Computed values

the study of a defect (r2SCAN, against HSE06's band edges, with one trapped carrier's self-interaction removed) gives B on Si's site in α-quartz SiO2 [P3221] a defect's formation energy in mid-gap, under the growth that favours it of 0.70 eV. the study of a defect (r2SCAN, against HSE06's band edges) gives Cl at an interstitial site (Cl_i) in Zn2HfO4 [C2/m, no. 12] a defect's formation energy in mid-gap, under the growth that favours it of 2.48 eV and an interstitial's formation energy in mid-gap, from its element of 1.28 eV. the study of a defect (r2SCAN, against HSE06's band edges, with one trapped carrier's self-interaction removed) predicts that O at an interstitial site (O_i) in Al2SbP [I-42d, no. 122] has a defect's formation energy in mid-gap, under the growth that favours it of 3.23 eV and an interstitial's formation energy in mid-gap, from its element of -1.92 eV. the study of a defect (r2SCAN, against HSE06's band edges) gives H at an interstitial site (H_i) in Ba3Si2Te6 [R-3c, no. 167] a defect's formation energy in mid-gap, under the growth that favours it of 1.71 eV. the study of a defect (r2SCAN+rVV10, against HSE06's band edges) gives Zn substituting for In (Zn_In) in zinc-blende InP a defect's formation energy in mid-gap, under the growth that favours it of 0.30 eV. the study of a defect (r2SCAN, against HSE06's band edges) predicts that interstitial Cl in Bi2Mg4O9 [P-3c1] has a defect's formation energy in mid-gap, under the growth that favours it of 4.72 eV and a mid-gap cost of interstitial Cl from its element of 3.52 eV. the study of a defect (r2SCAN, against HSE06's band edges) predicts that Na at an interstitial site (Na_i) in Cu2CdGeTe2S2 [C2, no. 5] has a defect's formation energy in mid-gap, under the growth that favours it of 1.67 eV and an interstitial's formation energy in mid-gap, from its element of -0.31 eV. the study of a defect (r2SCAN+rVV10, against HSE06's band edges) gives H at an interstitial site (H_i) in CuIn3As2Se2 [P-4m2, no. 115] a defect's formation energy in mid-gap, under the growth that favours it of 1.22 eV.